According to r2SCAN meta-GGA, orthorhombic Al$_3$HfPdRh$_2$Zr$_2$ (Amm2, orthorhombic) has a shortest Pd–Al bond length of 2.54 Å, a shortest Rh–Al bond length of 2.69 Å, a shortest Hf–Rh bond length of 2.76 Å and a shortest Zr–Rh bond length of 2.79 Å.

At the r2SCAN meta-GGA level, trigonal FeIO$_6$Pb (P312, trigonal) shows a shortest I–O bond length of 1.89 Å, a shortest Fe–O bond length of 2.02 Å and a shortest Pb–O bond length of 2.55 Å.

According to r2SCAN meta-GGA, trigonal Cu$_2$Ir (P$\bar{3}$m1, trigonal) has a distance between nearest copper atoms of 2.50 Å and a shortest Ir–Cu bond length of 2.64 Å.

According to r2SCAN meta-GGA, BaSr2Re2O9 (R-3m) has a shortest Re–O bond length of 1.83 Å, a shortest Sr–O bond length of 2.62 Å and a shortest Ba–O bond length of 2.74 Å.

According to r2SCAN+U, monoclinic Ac$_2$MnNaO$_6$ (P2$_1$/c, monoclinic) has a shortest Mn–O bond length of 1.89 Å, a shortest Na–O bond length of 2.22 Å and a shortest Ac–O bond length of 2.52 Å.

According to r2SCAN meta-GGA, orthorhombic Bi$_3$GdO$_{16}$V$_4$ (C222, orthorhombic) has a shortest V–O bond length of 1.71 Å, a shortest Gd–O bond length of 2.35 Å and a shortest Bi–O bond length of 2.38 Å.

According to r2SCAN meta-GGA, orthorhombic As$_2$CsGa$_2$O$_7$Rb (Imm2, orthorhombic) has a shortest As–O bond length of 1.77 Å, a shortest Ga–O bond length of 1.80 Å, a shortest Cs–O bond length of 2.91 Å and a shortest Rb–O bond length of 3.14 Å.

At the r2SCAN meta-GGA level, rhombohedral As$_3$O$_{12}$RbZr$_2$ (R$\bar{3}$c, rhombohedral) shows a shortest As–O bond length of 1.68 Å, a shortest Zr–O bond length of 2.08 Å and a shortest Rb–O bond length of 2.98 Å.